{"formula": "monoclinic Cs₂YNpS₄", "sg": "P2/m", "xc": "r2SCAN+rVV10", "E_above_hull [meV per atom]": 5, "E_coh per atom [eV/atom]": 4.94, "density ρ [g/cm^3]": 5.06, "heat of formation with spin-orbit effects included [eV/atom]": -2.025}
{"formula": "Rb2Li2CoO4", "sg": "P-1", "xc": "r2SCAN+U", "E_above_hull [meV per atom]": 0.0, "density ρ [g/cm^3]": 3.82}
{"formula": "rhombohedral Ge₂O₃", "sg": "R3̄", "xc": "r2SCAN+rVV10", "E_above_hull [meV per atom]": 105, "E_coh per atom [eV/atom]": 4.94, "density ρ [g/cm^3]": 4.86}
{"formula": "Rb2NaBiBr6", "sg": "P21/c", "xc": "r2SCAN+rVV10", "E_above_hull [meV per atom]": 7, "E_coh per atom [eV/atom]": 2.95, "density ρ [g/cm^3]": 4.26, "heat of formation with spin-orbit effects included [eV/atom]": -1.484}
{"formula": "triclinic Rb₄GeSiTe₆", "sg": "P1", "xc": "r2SCAN+rVV10", "E_above_hull [meV per atom]": 19, "E_coh per atom [eV/atom]": 3.04, "density ρ [g/cm^3]": 4.15, "heat of formation with spin-orbit effects included [eV/atom]": -0.769}
{"formula": "monoclinic Ba₂NpNbO₆", "sg": "C2/m", "xc": "r2SCAN+U", "E_above_hull [meV per atom]": 25, "density ρ [g/cm^3]": 7.34}
{"formula": "orthorhombic Tl₂AgMnBr₅", "sg": "Cmc2₁", "xc": "r2SCAN+U+rVV10", "E_above_hull [meV per atom]": 32, "density ρ [g/cm^3]": 6.15, "heat of formation with spin-orbit effects included [eV/atom]": -0.884}
{"formula": "monoclinic In₄Br₇", "sg": "C2/c", "xc": "r2SCAN+rVV10", "E_above_hull [meV per atom]": 28, "E_coh per atom [eV/atom]": 2.77, "density ρ [g/cm^3]": 4.52}
{"formula": "trigonal CsRb₃Au₆S₅", "sg": "P31m", "xc": "r2SCAN+rVV10", "E_above_hull [meV per atom]": 12, "E_coh per atom [eV/atom]": 3.48, "density ρ [g/cm^3]": 6.57, "heat of formation with spin-orbit effects included [eV/atom]": -0.696}